First-principles data

Li₂EuGeS₄ (I4̄2m, no. 121) | r²SCAN | Vzz(S): 13.8 ×10²¹ V/m² | EFG asymmetry parameter η at the S site: 0.16 | S quadrupolar coupling constant CQ (absolute value): 23.1 MHz | max. NQR freq. (S): 11.6 MHz
TaCrB₂ (Amm2, no. 38) | r²SCAN | Vzz(Ta): 3.96 ×10²¹ V/m² | EFG asymmetry parameter η at the Ta site: 0.07 | Ta quadrupolar coupling constant CQ (absolute value): 304 MHz | max. NQR freq. (Ta): 65.0 MHz | Vzz(Cr): -2.35 ×10²¹ V/m² | EFG asymmetry parameter η at the Cr site: 0.49
LiBaGdO3 (Cmcm) | r²SCAN | Vzz(Li): -0.097 ×10²¹ V/m² | EFG asymmetry parameter η at the Li site: 0.09 | Li quadrupolar coupling constant CQ (absolute value): 0.094 MHz | max. NQR freq. (Li): 0.047 MHz | Vzz(Ba): -4.55 ×10²¹ V/m² | EFG asymmetry parameter η at the Ba site: 0.81
TaNiAu2 (P4mm) | r²SCAN | Vzz(Ta): 10.8 ×10²¹ V/m² | EFG asymmetry parameter η at the Ta site: 0.00 | Ta quadrupolar coupling constant CQ (absolute value): 824 MHz | max. NQR freq. (Ta): 177 MHz | Vzz(Ni): -1.22 ×10²¹ V/m² | EFG asymmetry parameter η at the Ni site: 0.00
Ca6PoSe5 (C2/m) | r2SCAN+rVV10 | Vzz(Po): -1.01 ×10²¹ V/m² | EFG asymmetry parameter η at the Po site: 0.05
CsNiPu₂Se₄ (Cmcm, no. 63) | r2SCAN+rVV10 | Vzz(Cs): 4.47 ×10²¹ V/m² | EFG asymmetry parameter η at the Cs site: 0.91 | Cs quadrupolar coupling constant CQ (absolute value): 0.371 MHz | max. NQR freq. (Cs): 0.072 MHz | Vzz(Ni): 8.79 ×10²¹ V/m² | EFG asymmetry parameter η at the Ni site: 0.89